Computed values

GaAlTeSSe (space group P1) by PBEsol -> unit cell volume 255.9 Å³, number of formula units Z 2
MnNi$_4$Ga$_2$Al (space group R$\bar{3}$m) by r2SCAN -> unit cell volume (hexagonal axes) 285.8 Å³, number of formula units Z 3
β-CdTeO$_3$ (space group Pnma) by PBEsol -> unit cell volume (80 atoms) 1174 Å³
CO$_2$ (space group R$\bar{3}$m) by PBEsol+D3(BJ) -> unit cell volume (hexagonal axes, Z = 3) 117.4 Å³